Simulation summary

compound  method  remark  result
Fd-3m LaRh2(111) on P63mc BeO(0001)A  r2SCAN+rVV10  this method failed a lab check: work of separation  interfacial work of separation 2.21 J/m2
F-43m GaSb(110) on F-43m GaN(110)  r2SCAN+rVV10  -  interfacial work of separation 1.20 J/m2; minimum distance across the interface d_min 2.01 Å; potential step due to the interface dipole 0.173 eV
Ba₄Sb₂O (101) deposited on Y₂SiO₅ (111̄)  r2SCAN+rVV10  -  interfacial work of separation 1.17 J/m2; minimum distance across the interface d_min 2.48 Å; potential step due to the interface dipole -0.24 eV
I4/mmm PbF4(001) on Pbam PbZrO3(001)  r2SCAN+rVV10  -  interfacial work of separation 1.19 J/m2; minimum distance across the interface d_min 2.08 Å
Co₂MnAl (111) deposited on ThO₂ (111)  r2SCAN+rVV10  this method failed a lab check: work of separation  interfacial work of separation 2.17 J/m2
P6322 SrTa4O11(11-20) on I-42d CdGeAs2(100)  r2SCAN+rVV10  -  interfacial work of separation 0.86 J/m2; minimum distance across the interface d_min 1.85 Å; potential step due to the interface dipole -0.71 eV
Ag₂BaSnSe₄ (010) deposited on AlAs (111)A  r2SCAN+rVV10  -  interfacial work of separation 1.04 J/m2; minimum distance across the interface d_min 2.29 Å; potential step due to the interface dipole 0.45 eV
Rh (111) on top of LaPO₄ (010)  r2SCAN+rVV10  this method failed a lab check: a work of adhesion's change between two substrates  interfacial work of separation 0.71 J/m2; metal–substrate work of adhesion Wa (not exceeding 2σ_metal) 0.71 J/m2; Young contact angle θY 137 deg
hexagonal MoS₂ (0001) deposited on BaSiN₂ (010)  r2SCAN+rVV10  -  interfacial work of separation 0.56 J/m2; minimum distance across the interface d_min 3.35 Å; potential step due to the interface dipole 2.73 eV
CaSe (100) deposited on GaAs (100), coincidence cell 2  r2SCAN+rVV10  -  interfacial work of separation 0.754 J/m2; minimum distance across the interface d_min 2.75 Å; potential step due to the interface dipole -1.15 eV
Re (0001) on top of baddeleyite-structured ZrO₂ (1̄11)  r2SCAN+rVV10  this method failed a lab check: a work of adhesion's change between two substrates  interfacial work of separation 1.66 J/m2; metal–substrate work of adhesion Wa (not exceeding 2σ_metal) 1.66 J/m2; Young contact angle θY 119 deg
Pm-3n W(100) on R-3 CaMgC2O6(10-14)  r2SCAN+rVV10  this method failed a lab check: work of separation  interfacial work of separation 0.97 J/m2
Ni₃Se₂ (101̄1) deposited on Sb₂S₃ (100)  r2SCAN+rVV10  this method failed a lab check: work of separation  interfacial work of separation 0.37 J/m2
Pm-3m NdHg(111) on P4/mmm CoPt(101)  r2SCAN+rVV10  -  interfacial work of separation 2.91 J/m2; minimum distance across the interface d_min 2.45 Å; contact potential difference (CPD) -2.49 eV
Immm Rb2PtS2(011) on P3121 Te(10-10)  r2SCAN+rVV10  -  interfacial work of separation 0.41 J/m2; minimum distance across the interface d_min 3.18 Å; potential step due to the interface dipole -1.70 eV
Hf₃Al₃C₅ (0001) deposited on AgGaS₂ (101)  r2SCAN+rVV10  this method failed a lab check: work of separation  interfacial work of separation 2.20 J/m2
BeS (110) deposited on monoclinic BiVO₄ (110)  r2SCAN+rVV10  -  interfacial work of separation 0.625 J/m2; minimum distance across the interface d_min 1.59 Å; potential step due to the interface dipole 1.15 eV
P4/nmm BiOI(001) on Cmcm BaZnOS(010)  r2SCAN+rVV10  -  interfacial work of separation 0.283 J/m2; minimum distance across the interface d_min 3.46 Å; potential step due to the interface dipole -0.437 eV
BiOF (001) deposited on CdCN₂ (011̄2)  r2SCAN+rVV10  -  interfacial work of separation 0.52 J/m2; minimum distance across the interface d_min 2.42 Å; potential step due to the interface dipole -0.31 eV
GaSe (0001) (P6₃/mmc) deposited on SrSe (100)  r2SCAN+rVV10  -  interfacial work of separation 0.28 J/m2; minimum distance across the interface d_min 3.73 Å; potential step due to the interface dipole 0.06 eV
MgMoO₄ (110) deposited on AlGaAs₂ (100) [zincblende (110)]  r2SCAN+rVV10  -  interfacial work of separation 0.618 J/m2; minimum distance across the interface d_min 1.81 Å; potential step due to the interface dipole -1.64 eV
TiW (100) [bcc (100)] deposited on YSe (100)  r2SCAN+rVV10  -  interfacial work of separation 1.69 J/m2; minimum distance across the interface d_min 2.59 Å; contact potential difference (CPD) 1.05 eV
Fe (110) deposited on NiS (112̄0)  r2SCAN+rVV10  -  interfacial work of separation 3.13 J/m2; minimum distance across the interface d_min 2.25 Å; contact potential difference (CPD) -0.614 eV
Cmcm NiB(010) on P63/mmc InSe(0001)  r2SCAN+rVV10  this method failed a lab check: work of separation  interfacial work of separation 0.388 J/m2
Bi (0001) on top of B-terminated HfB₂ (0001)  r2SCAN+rVV10  -  interfacial work of separation 1.47 J/m2; Young contact angle θY 0 deg; separation between the metal and substrate slabs 2.22 Å
KBr (100) deposited on Mg₂Si (110)  r2SCAN+rVV10  -  interfacial work of separation 0.27 J/m2; minimum distance across the interface d_min 2.69 Å; potential step due to the interface dipole -1.81 eV
bilayer Ni2SbSe2  r2SCAN+rVV10  this method failed a lab check: work of separation  work of adhesion 0.50 J/m2
Immm V3B4(001) on Pm-3m SrTiO3(100)  r2SCAN+rVV10  this method failed a lab check: work of separation  interfacial work of separation 2.61 J/m2
TiSe₂ (0001) deposited on trigonal La₂O₃ (0001)  r2SCAN+rVV10  this method failed a lab check: work of separation  interfacial work of separation 0.38 J/m2
Cu₂HgGeS₄ (001) deposited on Bi₂O₃ (101̄)  r2SCAN+rVV10  -  interfacial work of separation 0.480 J/m2; minimum distance across the interface d_min 1.95 Å; potential step due to the interface dipole 0.885 eV
ScAl₃ (111) deposited on Pd (111)  r2SCAN+rVV10  -  interfacial work of separation 4.42 J/m2; minimum distance across the interface d_min 2.33 Å; contact potential difference (CPD) -0.944 eV
Au (100) deposited on ZrSiO₄ (110)  r2SCAN+rVV10  this method failed a lab check: work of separation  interfacial work of separation 0.490 J/m2